DFT results

formula	symmetry	case	method	remark	highest stable charge [e]	lowest stable charge [e]
wurtzite AlN	P63mc	Ga on Al's site next to Hf on Al's site	hybrid DFT (HSE06)	shallow levels aren't counted	1	-1